compound & symmetry & functional & result \\
\hline
Ga3Ge2As2 & Cm & PBEsol & total spin moment per formula unit 0.00 μB \\
orthorhombic TiSc2O5 & Cmc21, No. 36 & r²SCAN+rVV10 & net magnetic moment 0.00 μB per formula unit \\
MgSb2SiTe6 & R-3m & r²SCAN+rVV10 & net magnetic moment 0.00 μB per formula unit \\
tetragonal BaAg2O2 & I41/amd, No. 141 & PBE & magnetic moment 0.00 μB per formula unit \\